DFT results

orthorhombic DyCoC2 [Amm2] by r2SCAN → C11 240 GPa, C12 83.6 GPa, C13 103 GPa, C22 415 GPa, C23 179 GPa, C33 346 GPa
orthorhombic V3SiN [Cmcm] by r2SCAN → C11 380 GPa, C12 169 GPa, C13 172 GPa, C22 322 GPa, C23 154 GPa, C33 465 GPa
C12H11ClN2O [P21] by r2SCAN+rVV10 → C44 5.0 GPa, C55 7.7 GPa, C66 7.0 GPa, C15 5.6 GPa, C25 2.2 GPa, C35 1.0 GPa
orthorhombic Ba2Ni3As4 [Fmmm] by r2SCAN → C11 95.9 GPa, C12 38.0 GPa, C13 23.4 GPa, C22 96.4 GPa, C23 26.9 GPa, C33 48.2 GPa
La3InC [Pm-3m] by r2SCAN → C11 111 GPa, C12 32.9 GPa, C44 38.9 GPa
hexagonal Y3Rh2Au3 [P-62m] by r2SCAN → C11 166 GPa, C12 94.3 GPa, C13 84.9 GPa, C33 137 GPa, C44 41.8 GPa
monoclinic LiUNbO6 [P2_1/c] by r2SCAN → C11 122 GPa, C12 43.3 GPa, C13 39.7 GPa, C22 281 GPa, C23 120 GPa, C33 249 GPa
Ba2RhAs [P21/m] by r2SCAN+rVV10 → C11 63.7 GPa, C12 22.0 GPa, C13 38.4 GPa, C22 84.9 GPa, C23 23.8 GPa, C33 68.1 GPa
Ni9Al2Si [P4/mmm] by r2SCAN → C11 297 GPa, C12 171 GPa, C13 172 GPa, C33 298 GPa, C44 151 GPa, C66 150 GPa
monoclinic Ca2LaScSe4 [P2/m] by r2SCAN+rVV10 → C44 55.7 GPa, C55 55.2 GPa, C66 42.2 GPa, C15 -20.1 GPa, C25 21.0 GPa, C35 0.7 GPa
tetragonal Sc3HfCu2 [P4/mmm] by r2SCAN → C11 149 GPa, C12 52.8 GPa, C13 61.2 GPa, C33 130 GPa, C44 51.1 GPa, C66 41.3 GPa
monoclinic V2W2Mo3 [C2/m] by r2SCAN → C44 101 GPa, C55 109 GPa, C66 145 GPa, C15 -10.9 GPa, C25 -18.3 GPa, C35 31.8 GPa